Computed values

We ran r²SCAN+rVV10 on PbIn2S4 (space group Pnma) and found that its unit cell volume is 621.6 Å³ and its number of formula units Z is 4.
We ran DFT-PBEsol on Sr2AlGeP (space group #11) and found that its volume of the conventional unit cell (Z = 2) is 276.6 Å³.
When La2Ni2GeP (space group #187) is calculated with DFT (LDA), the cell volume V (6 atoms) is 114.4 Å³.
We ran PET-OMat-S (machine-learned potential) on Ga4N3P (space group P3m1) and found that its unit-cell volume is 109.7 Å³, its number of atoms in the cell is 8 and its volume per atom is 13.72 Å³.
We ran MACE-MPA-0 (machine-learned potential) on Fe2PtNi (space group #160) and found that its conventional cell volume (hexagonal axes, Z = 3) is 156.3 Å³ and its volume per atom is 13.03 Å³.
When L12 Pt3Zn (space group Pm-3m) is calculated with r²SCANh, the volume of the unit cell is 58.68 Å³ and the number of formula units Z is 1.
We ran DFT-r2SCAN on Ba3W2O9 (space group #166) and found that its unit-cell volume (hexagonal axes) is 596.8 Å³, its number of formula units Z is 3 and its volume per atom is 14.21 Å³.
When In4BNP4 (space group #160) is calculated with PET-OMat-S+D3(BJ) (machine-learned potential), the cell volume (hexagonal axes, Z = 3) is 615.3 Å³ and the volume per atom is 20.51 Å³.
When WMoSe3Te (space group #31) is calculated with PET-OMat-S+D3(BJ) (machine-learned potential), the unit cell volume is 252.8 Å³, the number of formula units Z is 2 and the volume per atom is 21.07 Å³.
When Nb2Sn (space group #136) is calculated with DFT-r2SCAN, the cell volume V is 571.8 Å³ and the number of formula units Z is 10.
We ran r²SCAN+rVV10 on MnNS (space group C2/m) and found that its conventional cell volume is 263.3 Å³ and its number of formula units Z is 4.
We ran DFT-r2SCAN on NaAlS2 (space group #166) and found that its volume of the unit cell (hexagonal axes) is 214.7 Å³ and its number of atoms in the cell is 12.